Computed values

crystal, symmetry, system, method, remark, result
KErTe2, "R-3m, no. 166", "(10-14) surface plane, terminated by Te over KEr, from the bulk band edges", r2SCAN+rVV10, 4f levels left out, surface IP 4.7 eV
TiVB2C, "R-3m, no. 166", -, DFT (LDA), -, K0 303 GPa
Ba2CaPd3O6, Fmmm, "F on O's site, site 32p at 0.19 0.12 0.4", r2SCAN with HSE06 band edges, further charges may be stable, photoluminescence linewidth at 300 K for recombination of a conduction-band electron with the defect in charge state +1 0.58 eV
YMn6Ga2Sn4, "P6/mmm, no. 191", Mössbauer signal from 119Sn nuclei, DFT (r2SCAN), -, site-averaged isomer shift δIS (CaSnO3 or SnO2 reference) 2.03 mm/s
CaNi2SiAs, "I4mm, no. 107", -, DFT (r2SCAN), -, ρ × λ (worst axis) 12.4 ×10⁻¹⁶ Ω m²
MgNiO3, "R-3, no. 148", "(01-12) surface plane, terminated by O over O and Mg, from the bulk band edges", r2SCAN+U, -, surface IP 6.8 eV
MgHgTe2, "P3m1, no. 156", -, hybrid DFT (HSE06), -, calculated band gap 1.0 eV
YBiO2S, "P3m1, no. 156", -, hybrid DFT (HSE06), -, electronic part of the relative permittivity (εel) 6.25; refractive index n 2.50; birefringence 0.012; R (below Eg) 0.184; electronic polarisability 13.3 Å³ per formula unit